r²SCAN+U gives Ba2Cu2F12V [No. 2] a formation energy per atom of -3.1 eV atom⁻¹.
SCAN predicts that SrCu2Sn [R-3m] has a formation energy per atom of -0.3 eV atom⁻¹.
r²SCAN gives a random alloy of Gd0.5La1.5Sn2O7 [Fd-3m] a formation energy per atom of -2.8 eV atom⁻¹.
r²SCAN predicts that F8RhTl2 [No. 12] has a formation energy per atom of -1.9 eV atom⁻¹.
r²SCAN+rVV10 gives MgBe4Te4S [R3m] a formation energy per atom of -0.7 eV atom⁻¹.
HSE gives Sn13C [I-4m2] a formation energy per atom of 0.3 eV atom⁻¹.
r²SCAN+U predicts that F4KMnRb [No. 107] has a formation energy per atom of -3.0 eV atom⁻¹.
r²SCAN+U predicts that As4Mn3O16Zn3 [No. 14] has a formation energy per atom of -1.7 eV atom⁻¹.
r²SCAN gives Au4RuY5 [No. 123] a formation energy per atom of -0.8 eV atom⁻¹.
RPA@r²SCAN predicts that B2BaBe2F2MgO6 [No. 147] has a formation energy per atom of -3.2 eV atom⁻¹.
GGA-PBEsol predicts that alpha-CaF2 (initially fluorite-type) has a formation energy per atom of -4.0 eV atom⁻¹. As measured, CaF2 (Fm-3m) has a formation enthalpy of -1228 kJ/mol (fluorite, 298.15 K).
r²SCAN gives BaHfO4Sr [No. 107] a formation energy per atom of -3.4 eV atom⁻¹.
GGA-PBEsol predicts that AuBiIn2Sn [No. 156] has a formation energy per atom of 0.0 eV atom⁻¹.
mBEEF predicts that NbO6Ti2 [No. 162] has a formation energy per atom of -3.1 eV atom⁻¹.
r²SCAN gives Nb2O9Sr3Zn [No. 164] a formation energy per atom of -3.0 eV atom⁻¹.
r²SCAN+U gives åkermanite-type Ba2CoGe2O7 a formation energy per atom of -2.4 eV atom⁻¹.
DFT-LDA predicts that As5Ga6P [No. 5] (remark: doubtful: it includes the strain energy of another functional's geometry) has a formation energy per atom of -0.3 eV atom⁻¹.
r²SCAN predicts that hcp Pr has a formation energy per atom of 0.0 eV atom⁻¹.
PET-OMAD-S (machine-learned potential) predicts that BiIn2P [No. 122] has a formation energy per atom of 0.0 eV atom⁻¹.
r²SCAN gives PbS2Sc [No. 166] a formation energy per atom of -1.4 eV atom⁻¹.
GGA-PBEsol predicts that SnNbPt2Se8 [P2/m] (remark: doubtful: it includes the strain energy of another functional's geometry) has a formation energy per atom of -0.4 eV atom⁻¹.
GGA-PBEsol predicts that AgF6HoRb2 [No. 123] has a formation energy per atom of -2.9 eV atom⁻¹.
r²SCAN gives K2O11Sb4 [No. 12] a formation energy per atom of -1.7 eV atom⁻¹.
r²SCAN gives Al2Co3IrMn2 [No. 115] a formation energy per atom of -0.5 eV atom⁻¹.
r²SCAN predicts that Er2Mn3Si5 [No. 128] has a formation energy per atom of -0.6 eV atom⁻¹.
r²SCAN+U predicts that NiO4PbZn [No. 74] has a formation energy per atom of -1.3 eV atom⁻¹.
HSE predicts that Ca4Ir2Pt2AlGa [C2] (remark: doubtful: it includes the strain energy of another functional's geometry) has a formation energy per atom of -0.8 eV atom⁻¹.
HSE06+D3(BJ) gives Se6SnTaTi [No. 156] a formation energy per atom of -0.8 eV atom⁻¹.
r²SCAN gives KNiPu2S4 [Cmcm] a formation energy per atom of -1.7 eV atom⁻¹.
r²SCAN gives Co2Ir2Rh [No. 65] a formation energy per atom of 0.0 eV atom⁻¹.
BEEF-vdW predicts that Lu4PdPt3Si4 [C2] (remark: doubtful: it includes the strain energy of another functional's geometry) has a formation energy per atom of -1.0 eV atom⁻¹.
GGA-PBEsol gives Cd2HgMg2SeTe4 [No. 8] a formation energy per atom of -0.5 eV atom⁻¹.